Simulation summary

In2CeRbI6 (space group R3) was studied in r2SCAN+U, where its heat of formation equals -1.23 eV/atom.
Within DFT (LDA), BaRhCoSb2 (space group I-4m2) (remark: doubtful: it includes the strain energy of another functional's geometry) is found to have a heat of formation of -0.49 eV/atom.
PtCo3Y4 (space group P4/mmm) was studied in DFT-r2SCAN (remark: doubtful), where its heat of formation equals -0.45 eV/atom.
TiPd2Sb (space group P4/mmm) was studied in DFT-r2SCAN, where its heat of formation equals -0.52 eV/atom.